{"formula": "Pd4CuSb", "sg": "C2/m", "xc": "DFT (r2SCAN)", "real part of the dielectric constant at a wavelength of 633 nm": -8.0, "imaginary dielectric function ε2(633 nm)": 16}
{"formula": "Sc3RuAl3Si2", "sg": "P-62m", "xc": "DFT (r2SCAN)", "real part of the dielectric constant at a wavelength of 633 nm": 8.4, "imaginary dielectric function ε2(633 nm)": 22}
{"formula": "La3SbS2", "sg": "Immm", "xc": "r2SCAN+rVV10", "real part of the dielectric constant at a wavelength of 633 nm": 3.9, "imaginary dielectric function ε2(633 nm)": 3.8}
{"formula": "IrCu2Zn", "sg": "I-4m2", "xc": "DFT (r2SCAN)", "real part of the dielectric constant at a wavelength of 633 nm": -5.6, "imaginary dielectric function ε2(633 nm)": 22}
{"formula": "Sr2Rh2CuGe3", "sg": "Amm2", "xc": "DFT (r2SCAN)", "real part of the dielectric constant at a wavelength of 633 nm": -0.54, "imaginary dielectric function ε2(633 nm)": 15}
{"formula": "Eu2CdTl", "sg": "Fm-3m", "xc": "DFT (r2SCAN)", "real part of the dielectric constant at a wavelength of 633 nm": -0.80, "imaginary dielectric function ε2(633 nm)": 18}
{"formula": "Hf2ZrIr", "sg": "P4/mmm", "xc": "DFT (r2SCAN)", "real part of the dielectric constant at a wavelength of 633 nm": -4.4, "imaginary dielectric function ε2(633 nm)": 24}
{"formula": "Ti2Cu4GaAl", "sg": "P4/mmm", "xc": "DFT (r2SCAN)", "real part of the dielectric constant at a wavelength of 633 nm": 1.5, "imaginary dielectric function ε2(633 nm)": 12}
{"formula": "La2Zn3Ga5", "sg": "Ibam", "xc": "DFT (r2SCAN)", "real part of the dielectric constant at a wavelength of 633 nm": 1.4, "imaginary dielectric function ε2(633 nm)": 28}
{"formula": "Fe2TiIn", "sg": "P4/mmm", "xc": "DFT (r2SCAN)", "real part of the dielectric constant at a wavelength of 633 nm": -4.3, "imaginary dielectric function ε2(633 nm)": 16}
{"formula": "MgAg4Sn", "sg": "C2/m", "xc": "DFT (r2SCAN)", "real part of the dielectric constant at a wavelength of 633 nm": -22, "imaginary dielectric function ε2(633 nm)": 18}
{"formula": "La4CuN", "sg": "Pmmn", "xc": "DFT (r2SCAN)", "real part of the dielectric constant at a wavelength of 633 nm": -3.4, "imaginary dielectric function ε2(633 nm)": 14}
{"formula": "Mo2Pd5Pt5", "sg": "C2/m", "xc": "DFT (r2SCAN)", "real part of the dielectric constant at a wavelength of 633 nm": -14, "imaginary dielectric function ε2(633 nm)": 47}
{"formula": "Ta4AlP", "sg": "P4/mcc", "xc": "DFT (r2SCAN)", "real part of the dielectric constant at a wavelength of 633 nm": 6.1, "imaginary dielectric function ε2(633 nm)": 26}
{"formula": "Y3Mg3RhCuAl", "sg": "P-6", "xc": "DFT (r2SCAN)", "real part of the dielectric constant at a wavelength of 633 nm": -8.9, "imaginary dielectric function ε2(633 nm)": 20}
{"formula": "MgAg3Au", "sg": "Cmcm", "xc": "DFT (r2SCAN)", "real part of the dielectric constant at a wavelength of 633 nm": -18, "imaginary dielectric function ε2(633 nm)": 4.0}
{"formula": "Zr2Ni2In", "sg": "P4/mbm", "xc": "DFT (r2SCAN)", "real part of the dielectric constant at a wavelength of 633 nm": 6.2, "imaginary dielectric function ε2(633 nm)": 23}
{"formula": "Ti2Zn3", "sg": "I4/mmm", "xc": "DFT (r2SCAN)", "real part of the dielectric constant at a wavelength of 633 nm": -0.92, "imaginary dielectric function ε2(633 nm)": 19}
{"formula": "Th4Pt3Au", "sg": "Imm2", "xc": "DFT (r2SCAN)", "real part of the dielectric constant at a wavelength of 633 nm": -5.6, "imaginary dielectric function ε2(633 nm)": 16}
{"formula": "V4Cr3Pt", "sg": "P4/mmm", "xc": "DFT (r2SCAN)", "real part of the dielectric constant at a wavelength of 633 nm": 10, "imaginary dielectric function ε2(633 nm)": 27}
{"formula": "Pt2AuIn4", "sg": "R-3m", "xc": "DFT (r2SCAN)", "real part of the dielectric constant at a wavelength of 633 nm": -9.1, "imaginary dielectric function ε2(633 nm)": 10}
{"formula": "SrPdAl5", "sg": "P4/mmm", "xc": "DFT (r2SCAN)", "real part of the dielectric constant at a wavelength of 633 nm": -3.7, "imaginary dielectric function ε2(633 nm)": 31}
{"formula": "CsUSeS", "sg": "R3m", "xc": "r2SCAN+rVV10", "real part of the dielectric constant at a wavelength of 633 nm": 3.6, "imaginary dielectric function ε2(633 nm)": 1.2}
{"formula": "Mg2HfIn4", "sg": "Cmmm", "xc": "DFT (r2SCAN)", "real part of the dielectric constant at a wavelength of 633 nm": -6.6, "imaginary dielectric function ε2(633 nm)": 21}
{"formula": "Hf4GeSe5", "sg": "C2/m", "xc": "DFT (r2SCAN)", "real part of the dielectric constant at a wavelength of 633 nm": 6.7, "imaginary dielectric function ε2(633 nm)": 11}
{"formula": "MgZnSi", "sg": "Pnma", "xc": "DFT (r2SCAN)", "real part of the dielectric constant at a wavelength of 633 nm": 29, "imaginary dielectric function ε2(633 nm)": 28}
{"formula": "TiCo3Ir2Al2", "sg": "P-4m2", "xc": "DFT (r2SCAN)", "real part of the dielectric constant at a wavelength of 633 nm": 11, "imaginary dielectric function ε2(633 nm)": 30}
{"formula": "Sr4Au5Zn2", "sg": "P2/m", "xc": "DFT (r2SCAN)", "real part of the dielectric constant at a wavelength of 633 nm": -6.7, "imaginary dielectric function ε2(633 nm)": 10}
{"formula": "Ta6Al7", "sg": "R-3m", "xc": "DFT (r2SCAN)", "real part of the dielectric constant at a wavelength of 633 nm": 1.5, "imaginary dielectric function ε2(633 nm)": 26}
{"formula": "TlTe2O6", "sg": "Fd-3m", "xc": "DFT (r2SCAN)", "real part of the dielectric constant at a wavelength of 633 nm": 0.15, "imaginary dielectric function ε2(633 nm)": 0.82}
{"formula": "LaMg7", "sg": "P-6m2", "xc": "DFT (r2SCAN)", "real part of the dielectric constant at a wavelength of 633 nm": -20, "imaginary dielectric function ε2(633 nm)": 17}
{"formula": "Cu2NiAl", "sg": "Pmmn", "xc": "DFT (r2SCAN)", "real part of the dielectric constant at a wavelength of 633 nm": -9.8, "imaginary dielectric function ε2(633 nm)": 14}